PBE gives tetragonal RbMgBi (P4/nmm) a total magnetic moment per formula unit of 0.00 μB.
HISS predicts that triclinic C36H22Br3N10 (P-1) (remark: another spin order may be lower) has a total magnetic moment per formula unit of 1.00 μB.